Ge3Sn3N8 in P-6 / PET-MAD-S 1.6 (machine-learned potential) / unit cell volume 200.7 Å³ / number of atoms in the cell 14
AlNi4Y2Si3 in P-4m2 / r²SCAN-L / cell volume V 150.1 Å³ / number of formula units Z 1 / volume per atom 15.01 Å³
CaHgF4 in P4/mmm / r2SCAN / unit-cell volume 83.79 Å³ / number of formula units Z 1 / volume per atom 13.97 Å³
Cu3Au-type Cu3Pd / LDA / cell volume 46.95 Å³ / number of formula units Z 1 / volume per atom 11.74 Å³
GaMnNbC in P-3m1 / r2SCAN / unit-cell volume (8 atoms) 104.1 Å³
Al3In2CuY3 in P-62m / SCAN / cell volume 193.4 Å³ / number of atoms in the cell 9
VLi3S4 in P-43m / LAK / volume of the unit cell 206.7 Å³ / number of atoms in the cell 8
AgMg2H in I-4m2 / r2SCAN / unit-cell volume 123.0 Å³ / number of atoms in the cell 8